Formula	Symmetry	System	Functional	Remark	Result	experimental value
orthorhombic CaSe₂O₅	Pbca	S-on-O substitution (S_O), Wyck. 8c, x/a = 0.24, y/b = 0.13, z/c = 0.77	r2SCAN with HSE06 band edges	further charges may be stable	(2+/+) defect level above the top of the valence band 0.90 eV; (2+/+) defect level below the bottom of the conduction band 4.00 eV; (+/0) defect level above the top of the valence band 0.95 eV; (+/0) defect level below the bottom of the conduction band 3.95 eV	-
C14 HfAl2	P63/mmc	-	HSE06 + SOC	-	intrinsic σ/τ at 300 K 81 ×10¹⁸ per Ω m s; intrinsic σ/τ at 600 K 97 ×10¹⁸ per Ω m s; intrinsic σ/τ at 900 K 110 ×10¹⁸ per Ω m s	-
Ba2Cu(PO4)2	C2/m	at 300 K	r2SCAN meta-GGA	-	κL 2.9 W m-1 K-1; lattice contribution to thermal conductivity in the isotopically pure limit 2.9 W m-1 K-1; lattice thermal conductivity at a grain size of 100 nm 2.1 W m-1 K-1; thermal diffusivity α (lattice only) 1.6 mm²/s; isochoric heat capacity per unit volume 1.81 MJ/(m³ K); heat-capacity-weighted mean anharmonic linewidth relative to frequency (%) 2.6	-
Tl2PdF4	I4/mmm	-	r2SCAN shifted to the HSE06 gap	-	long-wavelength refractive index 1.99; clamped-ion dielectric permittivity ε(∞) 3.94; real part of the complex refractive index at 589 nm 2.08; static electronic birefringence 0.103; birefringence at 589 nm 0.167; constringence 12	-
monoclinic Rb₂InScS₄	P2/m	-	MACE-MPA-0 (machine-learned potential)	-	lowest q = 0 optical phonon frequency ν_opt (minus sign if imaginary) 52.43 cm⁻¹	-
orthorhombic Y₂PtCu	Pmn2₁	-	r2SCAN meta-GGA	-	modulus of rigidity 30.2 GPa; Young's modulus 81.8 GPa; Poisson coefficient 0.35; density 8.30 g/cc; incompressibility K 91.8 GPa; universal anisotropy factor AU 0.16	-
rhombohedral NaBa₃RuO₆	R-3c	-	r2SCAN meta-GGA	-	E_hull 0.0 meV atom⁻¹; cohesive energy per atom 5.13 eV atom⁻¹; density 5.95 g/cc	-
tetragonal Ca₂Ir₄Ga₃Sn	P-4m2	-	r2SCAN meta-GGA	-	N(EF) with SOC 0.41 per eV per atom	-
orthorhombic La₃Sn₄	Cmcm	-	r2SCAN meta-GGA	-	⟨ε2^inter⟩ (800–2500 nm) 28	-
rhombohedral La₂AgIrO₆	R-3	-	HSE06 hybrid DFT	-	calculated band gap Eg 1.3 eV	-
orthorhombic In₂Te₃	Imm2	T = 600 K	r2SCAN+rVV10	-	frequency at which the normalised accumulated lattice thermal conductivity for 100 nm crystallites reaches 50% 34 cm⁻¹; frequency at which the normalised accumulated lattice thermal conductivity for 100 nm crystallites reaches 90% 63 cm⁻¹	-
CaBiTeO6	P-31c	-	r2SCAN meta-GGA	-	average Bader volume per Ca atom 12.7 Å³; average Bader volume per Bi atom 16.0 Å³; average Bader volume per Te atom 8.6 Å³; average Bader volume per O atom 15.3 Å³	-
La4BiCl5	C2/m	-	r2SCAN+rVV10	-	volume per atom 31 Å3/atom	-
monoclinic La₃MgC	C2/m	-	r2SCAN meta-GGA	-	La 5d projected DOS at the Fermi level (states/eV per La atom) 1.02; La 4f projected DOS at the Fermi level (states/eV per La atom) 0.094; C 2p projected DOS at the Fermi level (states/eV per C atom) 0.24	-
tetragonal Fr₅HBr₄	I4/m	-	GGA-PBEsol	-	lowest q = 0 optical phonon frequency ν_opt (minus sign if imaginary) -25.28 cm⁻¹; mean electronic dielectric constant ε∞ 2.883; isotropically averaged refractive index n(λ → ∞) 1.698; signed birefringence (nε − nω) -0.005	-
SnSi3	Pmmn	-	RPA@r2SCAN	-	enthalpy of formation 0.1 eV atom⁻¹	-
KF(100) (Fm-3m)/InTaO₄(110) (P2/c) interface	-	-	r2SCAN+rVV10	-	work per unit area to separate the interface into two free surfaces 0.608 J m-2; shortest nearest-neighbor distance across the interface 2.02 Å; interface dipole barrier -1.08 eV	-
Rb2AuCuTe2	C2/m	-	HSE06 hybrid DFT	-	unit cell dimension a 16.38 Å; length of lattice vector b 5.459 Å; lattice parameter c 5.460 Å; density 4.672 g/cc; mean nearest-neighbour distance 2.924 Å; β (conventional cell) 90.27 °	-
orthorhombic Bi₃AsS₆	Cmc2₁	-	r2SCAN + SOC	The undoped crystal's own electrons and holes change the coefficient by 10 μV/K or more up to 10¹⁸ per cm³ at 900 K, and the second set's often at heavier doping and lower temperature too. Those values hang on the gap, and on giving electrons and holes the same relaxation time. r2SCAN usually makes a gap too narrow. HSE06 gives these bands a gap of 1.38 eV	intrinsic σ/τ at 600 K 0.00040 ×10¹⁸ per Ω m s; intrinsic σ/τ at 900 K 0.019 ×10¹⁸ per Ω m s	-
Fe3Al13	R3c	(11-20) surface, ending in 4 Al over 2 Al	r2SCAN meta-GGA	-	vacuum work function 4.5 eV	-
ScTiGe	P-62m	-	r2SCAN meta-GGA	-	electric field gradient Vzz at Sc -0.61 ×10²¹ V/m²; Sc-site field-gradient asymmetry parameter 0.22; absolute value of the nuclear quadrupole coupling constant of scandium 3.23 MHz; highest ν_NQR(Sc) 0.689 MHz; electric field gradient Vzz at Ti -1.66 ×10²¹ V/m²; Ti-site field-gradient asymmetry parameter 0.09	-
monoclinic TlAsO₂	Cc	-	r2SCAN+rVV10 shifted to the HSE06 gap	-	direct absorption edge (α = 1 μm⁻¹) 3.54 eV; calculated offset of the absorption onset above the band gap 0.37 eV; direct absorption edge (α = 10 μm⁻¹) 3.91 eV; coefficient of direct absorption for 589 nm light 0.00 per μm; ideal solar cell efficiency for a 0.5 μm thick absorber with direct absorption only 1.0 %	-
monoclinic Ba₂BiNbO₆	C2/c	Zr-on-Bi substitution (Zr_Bi), 1 out of 4	vdW-DF	doubtful: it includes the strain energy of another functional's geometry	energy of substitution -5.5 eV	-
monoclinic Mg₃Mn(BF₄)₈	P2/m	-	HSE06 hybrid DFT	-	calculated band gap Eg 7.5 eV	-
perovskite KMgF₃	Pm-3m	n-type carriers	HSE06 + SOC	-	maximum power factor per unit relaxation time (PF/τ) at 300 K 3.0 ×10¹⁰ W/(m K² s); maximum power factor per unit relaxation time (PF/τ) at 600 K 8.4 ×10¹⁰ W/(m K² s); maximum power factor per unit relaxation time (PF/τ) at 900 K 15 ×10¹⁰ W/(m K² s)	-
tetragonal Zn₅SnSi	P4/mmm	using the Pd₅SnSi cell parameters	HISS	-	DOS within ~0.2 eV of EF 0.241 states/eV per atom	-
CaYTeSe	R3m	-	PET-OMAD-S (machine-learned potential)	without LO-TO splitting	ω_max(Γ) 202 cm⁻¹	-
HfS2	P63/mmc	-	HSE06 hybrid DFT	-	calculated band gap Eg 1.9 eV	HfS2 (P-3m1): band gap 1.96 eV (n-type)
cubic NaCaMnH₆	F-43m	-	r2SCAN meta-GGA	-	E(VB) − E(VB−1) in the spin channel of the valence-band maximum 1.30 eV	-
rhombohedral AlGa₄NSb₄	R3m	-	PET-OMAD-S (machine-learned potential)	-	enthalpy of formation 0.0 eV atom⁻¹	-
tetragonal PbZrO₄	I4₁/a	-	r2SCAN meta-GGA	-	E_hull 47 meV atom⁻¹; cohesive energy per atom 5.62 eV atom⁻¹; density 8.24 g/cc; E_form (SOC) -2.268 eV atom⁻¹	-
rhombohedral K₂MnW₃O₁₂	R-3m	-	r2SCAN+U	-	volume per atom 14 Å3/atom	-